Computed values

[DFT-PBE] In3AlN4 (R3m): conventional cell volume (hexagonal axes) = 352.3 Å³, number of formula units Z = 3
[r2SCAN+rVV10] monoclinic Y6ScGaN8 (P2/m): conventional cell volume = 216.9 Å³, number of formula units Z = 1
[vdW-DF3-opt2] tetragonal HfTiMoZn (P4mm): conventional cell volume = 66.54 Å³, number of formula units Z = 1, volume per atom = 16.64 Å³
[DFT-r2SCAN] Hg4Se3Te (P3m1): conventional cell volume = 248.4 Å³, number of formula units Z = 1, volume per atom = 31.05 Å³
[DFT-r2SCAN] rhombohedral PbLaZnNbO6 (R3): conventional cell volume (hexagonal axes) = 392.8 Å³, number of formula units Z = 3, volume per atom = 13.09 Å³
[DFT-r2SCAN] Cu2CdIn2Se5 (Cm): conventional cell volume (20 atoms) = 508.0 Å³
[HSE12+SOC] monoclinic LaY3Rh4 (Cm): conventional cell volume (Z = 2) = 343.3 Å³
[r2SCAN+rVV10] monoclinic NiAl2 (P21/m): conventional cell volume (6 atoms) = 79.12 Å³